Formula  Space group  Case  Functional  Substitution energy [eV]
CdZnTe2  R3m  Sb substituting for Te (next to 3 Cd and 1 Zn), 1 in 14  PET-MAD-S 1.6 (machine-learned potential)  1.5